{"formula": "diamond-cubic Ge", "sg": "Fd-3m", "xc": "Tersoff (force field)", "cell volume V [Å³]": 181.0, "number of atoms in the cell": 8, "volume per atom [Å³]": 22.63}
{"formula": "Mn3ReNi8In4", "sg": "Pm-3m", "xc": "GGA-PBE", "unit-cell volume [Å³]": 224.0, "number of atoms in the cell": 16}
{"formula": "Na2LaRuO6", "sg": "Fm-3m", "xc": "SCAN", "unit-cell volume (Z = 4) [Å³]": 591.8, "volume per atom [Å³]": 14.79}
{"formula": "NiAuIn", "sg": "Imma", "xc": "r²SCAN", "volume of the conventional unit cell [Å³]": 219.6, "number of formula units Z": 4}
{"formula": "Ba2IrPtIn4", "sg": "Amm2", "xc": "r²SCAN", "cell volume (Z = 2) [Å³]": 426.1, "volume per atom [Å³]": 26.63}
{"formula": "LaNi2Ge2", "sg": "I4/mmm", "xc": "GGA-PBE", "unit cell volume [Å³]": 176.4, "number of atoms in the cell": 10, "volume per atom [Å³]": 17.64}
{"formula": "Zn8AlGa", "sg": "C2/m", "xc": "HSE", "remark": "doubtful: it relaxed to a cell whose proportions differ from the given one's by over 8%", "cell volume V [Å³]": 312.0, "number of formula units Z": 2, "volume per atom [Å³]": 15.60}
{"formula": "mercury(II) selenide (HgSe)", "sg": "Cmcm", "xc": "LDA", "unit-cell volume [Å³]": 188.2, "number of formula units Z": 4}
{"formula": "Hg3IBr5", "sg": "Cc", "xc": "r2SCAN+rVV10", "unit cell volume [Å³]": 1170, "number of atoms in the cell": 36}
{"formula": "BaAgGe", "sg": "P6_3/mmc", "xc": "r²SCAN", "volume of the unit cell (Z = 2) [Å³]": 173.3}
{"formula": "AgInCr4Se8", "sg": "F-43m", "xc": "GGA-PBEsol", "volume of the conventional unit cell [Å³]": 1205, "number of atoms in the cell": 56}
{"formula": "HfTiAl2", "sg": "P4/mmm", "xc": "r2SCAN-L", "unit cell volume [Å³]": 69.02, "number of formula units Z": 1}
{"formula": "MgZn3S2Te2", "sg": "R3m", "xc": "PET-OMAD-S+D3(BJ) (machine-learned potential)", "volume of the conventional unit cell (hexagonal axes) [Å³]": 566.2, "number of formula units Z": 3}
{"formula": "Zr2Ti3MoC6", "sg": "P4/mmm", "xc": "GGA-PBEsol", "unit cell volume [Å³]": 131.1, "number of atoms in the cell": 12}
{"formula": "Zr2NbSi2", "sg": "P4/mbm", "xc": "PET-OMAD-S (machine-learned potential)", "volume of the unit cell (Z = 2) [Å³]": 173.0, "volume per atom [Å³]": 17.30}
{"formula": "Pt5InGa", "sg": "P4/mmm", "xc": "PET-MAD-S 1.6 (machine-learned potential)", "cell volume (7 atoms) [Å³]": 114.7, "volume per atom [Å³]": 16.39}
{"formula": "Sr2P2O2S3", "sg": "C2/m", "xc": "r2SCAN+rVV10", "volume of the unit cell (18 atoms) [Å³]": 344.9}
{"formula": "AgTaSe3", "sg": "Cmcm", "xc": "GGA-PBEsol", "volume of the conventional unit cell (Z = 4) [Å³]": 410.9}
{"formula": "Hf3Ge2", "sg": "P4/mbm", "xc": "AM05", "cell volume V (10 atoms) [Å³]": 182.6}
{"formula": "Ba2Mn3As2O2", "sg": "I4/mmm", "xc": "r²SCAN", "remark": "not the ground state; doubtful: it relaxed to a cell whose proportions differ from the given one's by over 8%", "unit cell volume (18 atoms) [Å³]": 361.4, "volume per atom [Å³]": 20.08}
{"formula": "Cu4TiS4", "sg": "I-42m", "xc": "HSE", "volume of the conventional unit cell (18 atoms) [Å³]": 318.8}
{"formula": "InAlAsSb", "sg": "R3m", "xc": "PET-MAD-S 1.6 (machine-learned potential)", "conventional cell volume (hexagonal axes, 12 atoms) [Å³]": 343.4}
{"formula": "SrLa3Rh8", "sg": "R3m", "xc": "r²SCAN", "volume of the unit cell (hexagonal axes, Z = 3) [Å³]": 674.3}
{"formula": "MnBi2Te4", "sg": "R-3m", "xc": "MACE-MPA-0+D3(BJ) (machine-learned potential)", "unit cell volume (hexagonal axes) [Å³]": 640.9, "number of atoms in the cell": 21}